Ba3MnO9Ti2 [P6_3mc], calculated at 300 K / r²SCAN+U / phonon frequency at 50% of cumulative κ_lat (grain size 100 nm): 67 cm-1 / phonon frequency at 90% of cumulative κ_lat (grain size 100 nm): 255 cm-1
Br4I3Nb3Se [P3m1], calculated at 300 K / r²SCAN+rVV10 / phonon frequency at 50% of cumulative κ_lat (grain size 100 nm): 39 cm-1 / phonon frequency at 90% of cumulative κ_lat (grain size 100 nm): 81 cm-1
CK2Mn3O11V2 [P6_3/m], calculated at 600 K / r²SCAN+U / phonon frequency at 50% of cumulative κ_lat (grain size 100 nm): 65 cm-1 / phonon frequency at 90% of cumulative κ_lat (grain size 100 nm): 285 cm-1
digallium trisulfide (Ga2S3) [Cm], calculated at 300 K / r²SCAN+rVV10 / phonon frequency at 50% of cumulative κ_lat (grain size 100 nm): 70 cm-1 / phonon frequency at 90% of cumulative κ_lat (grain size 100 nm): 131 cm-1
Pr2ThS5 [Pnma], at 300 K / DFT (r2SCAN) / phonon frequency at 50% of cumulative κ_lat (grain size 100 nm): 48 cm-1 / phonon frequency at 90% of cumulative κ_lat (grain size 100 nm): 122 cm-1
GaIrLaO6 [P-31c], calculated at 600 K / DFT (r2SCAN) / phonon frequency at 50% of cumulative κ_lat (grain size 100 nm): 60 cm-1 / phonon frequency at 90% of cumulative κ_lat (grain size 100 nm): 208 cm-1
ZnInGaSe4 [I-4], at 600 K / r²SCAN+rVV10 / phonon frequency at 50% of cumulative κ_lat (grain size 100 nm): 44 cm-1 / phonon frequency at 90% of cumulative κ_lat (grain size 100 nm): 83 cm-1
FeSi-type OsSi [P213], at 300 K / DFT (r2SCAN) / phonon frequency at 50% of cumulative κ_lat (grain size 100 nm): 87 cm-1 / phonon frequency at 90% of cumulative κ_lat (grain size 100 nm): 175 cm-1
BiCo3MgO8 [R-3m], calculated at 600 K / r²SCAN+U / phonon frequency at 50% of cumulative κ_lat (grain size 100 nm): 128 cm-1 / phonon frequency at 90% of cumulative κ_lat (grain size 100 nm): 288 cm-1
Na2TiO3 [C2/c], at 600 K / DFT (r2SCAN) / phonon frequency at 50% of cumulative κ_lat (grain size 100 nm): 97 cm-1 / phonon frequency at 90% of cumulative κ_lat (grain size 100 nm): 425 cm-1
FeS4Yb2 thiospinel, calculated at 300 K / DFT (r2SCAN) / phonon frequency at 50% of cumulative κ_lat (grain size 100 nm): 54 cm-1 / phonon frequency at 90% of cumulative κ_lat (grain size 100 nm): 105 cm-1
strontium trisulfide (SrS3) [P-42_1m], calculated at 300 K / DFT (r2SCAN) / phonon frequency at 50% of cumulative κ_lat (grain size 100 nm): 58 cm-1 / phonon frequency at 90% of cumulative κ_lat (grain size 100 nm): 116 cm-1